Calculations on LaBiSnS5 [P2/m] with r²SCAN+rVV10 yield a unit-cell volume of 355.7 Å³, a number of formula units Z of 2 and a volume per atom of 22.23 Å³. With MACE-MPA-0 (machine-learned potential), we obtain for CaLaAu2Pb2 [P-3m1] a unit cell volume (Z = 1) of 157.2 Å³.